compound, space group, method, remark, result
Al2Mn2SiGe, "Imma, no. 74", r²SCAN, another spin order may be lower, total magnetic moment 3.91 μB/formula unit
ε-InSe, P-6m2, r2SCAN+rVV10, -, magnetic moment per formula unit 0.00 μB
Fe2LaMgSb2, "P-3m1, no. 164", MS0, another spin order may be lower, net magnetic moment 4.42 μB/formula unit
Ag2AlTe3, Cc, r²SCAN, -, magnetic moment 0.00 μB/formula unit